Computed values

L10 GaMn by PBEsol+DMFT at 600 K with a fixed double counting → magnetic-ion PDOS normalized to the total DOS at the poorer DMFT gap edge (0 when the gap is absent or determined by a wide band) 0.00 %
Ru₂Fe₄Sr₂BaGe₆ in I4/mmm, double counting: fixed, bands: r2scan, kelvin: 600 by r2SCAN+DMFT at 600 K with a fixed double counting → magnetic-ion PDOS normalized to the total DOS at the poorer DMFT gap edge (0 when the gap is absent or determined by a wide band) 0.00 %
AlFe₃Ti₂ in R3̄m, double counting: fixed, bands: pbesol, kelvin: 600 by PBEsol+DMFT at 600 K with a fixed double counting → magnetic-ion PDOS normalized to the total DOS at the poorer DMFT gap edge (0 when the gap is absent or determined by a wide band) 0.00 %
1T-VSe₂ by PBEsol+DMFT at 600 K with a fixed double counting → magnetic-ion PDOS normalized to the total DOS at the poorer DMFT gap edge (0 when the gap is absent or determined by a wide band) 0.00 %
SnMnCr₃V in P3m1, double counting: fixed, bands: pbesol, kelvin: 600 by PBEsol+DMFT at 600 K with a fixed double counting → magnetic-ion PDOS normalized to the total DOS at the poorer DMFT gap edge (0 when the gap is absent or determined by a wide band) 0.00 %
CoNiS₄ in P2₁/c, double counting: fixed, bands: pbesol, kelvin: 600 by PBEsol+DMFT at 600 K with a fixed double counting → magnetic-ion PDOS normalized to the total DOS at the poorer DMFT gap edge (0 when the gap is absent or determined by a wide band) 0.00 %
IrMnTi₂ in Pm by r2SCAN+DMFT at 600 K with a fixed double counting → magnetic-ion PDOS normalized to the total DOS at the poorer DMFT gap edge (0 when the gap is absent or determined by a wide band) 0.00 %
CoFeB in Fmmm, j: 1.0, double counting: fixed, bands: r2scan, kelvin: 600 by r2SCAN+DMFT at 600 K with J = 1 eV and a fixed double counting → magnetic-ion PDOS normalized to the total DOS at the poorer DMFT gap edge (0 when the gap is absent or determined by a wide band) 0.00 %
AuPd₂Fe in P4/mmm by r2SCAN+DMFT at 600 K with a fixed double counting → magnetic-ion PDOS normalized to the total DOS at the poorer DMFT gap edge (0 when the gap is absent or determined by a wide band) 0.00 %, mean long-time local moment on iron in dynamical mean-field theory 2.91 μB
MnPd2 in Pnma, double counting: fixed, kelvin: 600 by r2SCAN+DMFT at 600 K with a fixed double counting → magnetic-ion PDOS normalized to the total DOS at the poorer DMFT gap edge (0 when the gap is absent or determined by a wide band) 0.00 %
Ni₃Ti₇ in P6₃mc by r2SCAN+DMFT at 600 K with a fixed double counting → magnetic-ion PDOS normalized to the total DOS at the poorer DMFT gap edge (0 when the gap is absent or determined by a wide band) 0.00 %
Al₃V₁₂C₈ in P6₃/mcm by r2SCAN+DMFT at 600 K with a fixed double counting → magnetic-ion PDOS normalized to the total DOS at the poorer DMFT gap edge (0 when the gap is absent or determined by a wide band) 0.00 %